r2SCAN gives Al and Mn on each other's sites in Ni2MnAl (Fm-3m) (charge: 0) an energy required to interchange two atoms on nearby lattice sites of 0.49 eV.
r2SCAN gives Sn and Ta on each other's sites in half-Heusler TaCoSn (F-43m) (charge: 0) an energy required to interchange two atoms on nearby lattice sites of 3.00 eV.